We ran r²SCAN+rVV10 on tungsten cobalt silicide (WCoSi) in Cmcm and found that its εd of occupied Co states is -2.33 eV.